Calculated properties

We ran GGA-PBE on LaCrBC (P41) and found that its volume of the conventional unit cell (Z = 4) is 248.2 Å³. We ran r²SCAN on hexagonal Sr3Te2O9 (P6_3/mmc, No. 194) and found that its cell volume is 387.8 Å³ and its number of atoms in the cell is 28.